* CaLaGdCu$_{6}$ (space group P6$_{3}$/mmc, No. 194): DFT-HSE06 (remark: doubtful: it includes the strain energy of another functional's geometry) energy relative to the ordered P$\bar{6}$m2 structure -2.696 meV atom⁻¹